First-principles data

monoclinic Sc4N2S3 [C2/m] by r²SCAN -> heat capacity at 50 K and constant volume 22.5 J/(mol K), heat capacity at 100 K and constant volume 81.0 J/(mol K), heat capacity at 200 K and constant volume 154.8 J/(mol K), heat capacity at 298 K and constant volume 185.4 J/(mol K), heat capacity at 600 K and constant volume 213.3 J/(mol K), heat capacity at 1000 K and constant volume 220.5 J/(mol K)
ScPdIn5 [P4/mmm] by r²SCAN -> energy above hull (E_hull) 14 meV/atom, cohesive energy per atom 3.30 eV atom⁻¹, N(EF) 0.38 per eV per atom, unenhanced Sommerfeld coefficient γ 6.37 mJ/(mol K²), ρ 7.72 g/cc
hexagonal intermetallic MoPd3Pt3 [P63/m] by r²SCAN -> energy above hull (E_hull) 0.0 meV/atom, cohesive energy per atom 5.20 eV atom⁻¹, N(EF) 0.65 per eV per atom, unenhanced Sommerfeld coefficient γ 10.71 mJ/(mol K²), ρ 15.77 g/cc, spin-orbit-corrected formation energy per atom -0.195 eV atom⁻¹
tetragonal Ti2FeAuCo2Al2 [P-4m2] by PBEsol+DMFT -> linear specific heat coefficient γ 22.448 mJ/(mol K²)